Calculated properties

As4 Hf3 Mg1 [Pm-3m, #221] / PBEsol / Poisson's ratio (Hill) 0.258 / longitudinal sound velocity vl (polycrystalline) 4.753 km s⁻¹ / polycrystalline transverse sound velocity 2.715 km s⁻¹ / Debye temperature (elastic) 333.9 K
MgRhPdCu [F-43m] / r2SCAN / imaginary part of the interband dielectric function at 0.5 eV 38 / imaginary part of the interband dielectric function at 0.75 eV 40 / imaginary part of the interband dielectric function at 1 eV 33 / imaginary part of the interband dielectric function at 1.25 eV 24 / imaginary part of the interband dielectric function at 1.5 eV 23 / imaginary part of the interband dielectric function at 2 eV 21
As2 Te5 [C2/m, #12] / r²SCAN + spin-orbit coupling (remark: The undoped crystal's own electrons and holes change the coefficient by 10 μV/K or more up to 10²⁰ per cm³ at 300 K, up to 10²⁰ at 600 K and up to 10²¹ at 900 K, and the second set's often at heavier doping and lower temperature too. Those values, of which some even have their sign reversed, hang on the overlap, and on giving electrons and holes the same relaxation time. r2SCAN can close a real gap. HSE06 gives these bands no gap) / intrinsic carrier density at room temperature 3.4e+19 cm^-3 / intrinsic carrier density at 600 K 6.7e+19 cm^-3 / intrinsic carrier density at 900 K 1.3e+20 cm^-3
CaIrGaAl [C2/m] / r2SCAN / R(450 nm) 44 % / R(550 nm) 51 % / R(633 nm) 59 % / R(650 nm) 60 %
Sn5O(PO4)6 [R-3] / r2SCAN / maximum polar-mode LO frequency ωLO 1245 cm^-1
VMoB2 [Amm2] / r2SCAN / g(EF) 0.44 per eV per atom
H1 I1 Pt1 [Ama2, #40] / r²SCAN+rVV10 / electron effective mass 1.20 m_e
Co1 O4 Sb2 [P4_2/m, #84] / r²SCAN+U / 2p orbital population per O atom (occupied states) 5.1 / centroid of the occupied O 2p PDOS (E_VBM = 0) -3.59 eV
Tl2PdI2Cl2 [Pmm2] / r2SCAN / r²SCAN energy gap without spin-orbit interaction 0.84 eV
FrLiTe [P4/nmm] / r²SCAN + spin-orbit coupling / hole-band spin splitting 0.00 meV / valence-band spin-splitting coefficient α 0.00 eV Å / conduction-band spin splitting 0.00 meV / CB spin-splitting coefficient α 0.00 eV Å
AgScPaS4 [Imma] / r2SCAN / net spin moment 0.0 Bohr magnetons per atom
LiRh2O4 [P21/c], (001) surface / r2SCAN / surface energy per unit area 1.1 J/m²
Ba2 Ni1 O6 U1 [Fm-3m, #225] / r²SCAN+U / energy above the hull (EAH) 0.0 meV atom⁻¹ / D_calc 7.61 g/cc
Mo2Rh6Pt [C2/m] / r2SCAN / density of states at the Fermi level with spin-orbit coupling 0.90 per eV per atom
Cu1 La2 N1 Si1 [P2_1/m, #11] / r2SCAN / imaginary part of the interband dielectric function at 0.5 eV 15 / imaginary part of the interband dielectric function at 0.75 eV 18 / imaginary part of the interband dielectric function at 1 eV 17 / imaginary part of the interband dielectric function at 1.25 eV 13 / imaginary part of the interband dielectric function at 1.5 eV 11 / imaginary part of the interband dielectric function at 2 eV 10
Ca4 O9 Ta2 [P3c1, #158] / HSE06 / calculated energy gap 5.6 eV
Br1 Hg2 I1 S1 [C2/m, #12] / r²SCAN+rVV10 / I NQCC (absolute value) 795 MHz / highest I NQR frequency 228 MHz / electric field gradient (EFG) Vzz at bromine nuclei 41.3 ×10²¹ V/m² / Br quadrupolar asymmetry parameter ηQ 0.11 / Br NQCC (absolute value) 308 MHz / highest Br NQR frequency 154 MHz
PbCrIO6 [P312] / r2SCAN / mean atoms-in-molecules (AIM) basin volume for Pb 22.0 Å³ / mean atoms-in-molecules (AIM) basin volume for Cr 7.8 Å³ / mean atoms-in-molecules (AIM) basin volume for I 8.8 Å³ / mean atoms-in-molecules (AIM) basin volume for O 14.4 Å³
Br4 K1 Tl2 [P2/m, #10] / r²SCAN+rVV10 / electron density-of-states effective mass 2.3 m_e / CB effective density of states at room temperature 8.8e+19 cm^-3 / spacing of the two lowest conduction bands in the spin channel of the CBM 3.03 eV / hole eff. mass 4.6 m_e / mh* (DOS) 8.2 m_e / VB effective density of states at room temperature 5.9e+20 cm^-3
2H-WS2, F_S defect / r²SCAN+rVV10 with HSE06 band edges / zero-phonon line energy E_ZPL for capture of an electron by the defect with charge +1 0.81 eV / reorganisation energy λ for electron capture by a centre of charge +1 0.39 eV / ⟨ħω⟩ (e⁻ capture, initial q = +1) 25 meV / S (Huang–Rhys, lower bound) for e⁻ capture at q = +1 15.5 / classical barrier for electron capture by multiphonon emission at a center of charge +1 0.12 eV / peak emission energy Eem for electron capture at charge +1 (if radiative) 0.43 eV
anorpiment (As2S3) / a fit to the RPA's screening (on r²SCAN's bands) / inverse screening radius 1.22 Å⁻¹
Ca1 Hf1 Pt1 [P4/nmm, #129] / r2SCAN / L* 76 / CIE a* -5 / CIE 1976 b* coordinate 16 / CIELAB chroma C* 17
Cu1 Mg2 Sc1 [I4/mmm, #139] / r2SCAN / real part ε1 of the complex permittivity for 633 nm light -8.1 / imaginary relative permittivity (2nk) at 633 nm 13
Cr3 Li1 O8 [Pnnm, #58] / r²SCAN+U / D_calc 3.46 g/cc / energy relative to competing phases -13 meV atom⁻¹
TlGaF6 [R-3] / WC / electron effective mass 0.54 m_e
Cd1 Cr2 O6 Sn1 [R3, #146] / r²SCAN+U / electron effective mass 0.46 m_e
Mo1 N1 Ta1 [P4/nmm, #129], (001) surface, slab: large / r2SCAN / DFT-r2SCAN OH adsorption energy -1.15 eV
Ge1 O6 Ta2 [Cc, #9], Ta_Ge defect / HSE06 / ε(+3/+2) − Ev 1.78 eV / Ec − ε(+3/+2) 1.52 eV / ε(+2/0) − Ev 2.54 eV / Ec − ε(+2/0) 0.76 eV / acceptor ionization energy (0/−1) 2.88 eV / Ec − ε(0/−1) 0.42 eV
Sc2SnO5 [Cmcm], (011) surface / r2SCAN / surface energy per unit area 1.2 J/m²
Cu2 Ni1 Ti1 [P4/nmm, #129] / LDA / average volume per atom 12 A^3/atom
Cd2 Hg1 Se1 Te2 [Cmc2_1, #36], V_Hg defect, growth conditions most conducive to defect formation / r²SCAN+rVV10 with HSE06 band edges / energy of defect formation with the Fermi level at the gap centre 1.37 eV
Ba1 O6 Sr5 [C2/m, #12] / r2SCAN / r2SCAN-BTE κl ∥ a at room temperature 4.91 W/(m·K) / b-axis lattice thermal conductivity at room temperature from the Boltzmann transport equation with r2SCAN 4.74 W/(m·K) / κL along c at room temperature (r2SCAN-BTE) 4.92 W/(m·K) / MFP below which phonons contribute 50% of κ_lat at room temperature (r²SCAN, BTE) 55.4 nm / mean κ_lat at room temperature with no phonon–isotope scattering (r2SCAN phonon BTE) 4.84 W/(m·K) / four-phonon (4ph) share of scattering among the phonons responsible for heat transport at room temperature from the Peierls–Boltzmann equation in r2SCAN 8.4 %